Simulation summary

According to r2SCAN, AuCs2O4Pd (Amm2) has a unit cell volume (16 atoms) of 390.0 Å³.